DFT results

- SrBiI in P4/nmm: rev-vdW-DF2 net moment per formula unit 0.00 μB
- Co3Zn in P4/mmm, tetragonal: HSE06 magnetic moment per formula unit 5.52 μB
- wurtzite AlN in P63mc: r²SCANh net moment 0.00 μB/formula unit
- BaPdSn3 in I4mm: r²SCAN+rVV10 magnetic moment 0.00 μB/formula unit
- NiZr2O5 in P2_1/c, monoclinic: r²SCAN+U (remark: the magnetic order is undecided) total magnetic moment 2.0 μB/formula unit
- La3Ni3Sn in Cmcm, orthorhombic: r²SCAN total spin moment per formula unit 0.00 μB
- C14H16CuF6N8O6S2 in P-1, triclinic: r²SCAN+rVV10 net moment 1.00 μB per formula unit
- CsPb2Br5 in Cmmm, orthorhombic: HSE06+D3 total spin moment 0.00 μB/formula unit
- Zn2Be11S12 in I-4m2, tetragonal: r²SCAN magnetic moment per formula unit 0.00 μB
- CsRbPd2Te4 in P2/c, monoclinic: r²SCAN+rVV10 net moment 0.00 μB/formula unit
- Pd5As3 in P3121: r²SCAN+rVV10 total magnetic moment 0.00 μB per formula unit
- MnInFeO4 in Imma: r²SCAN net moment per formula unit 0.00 μB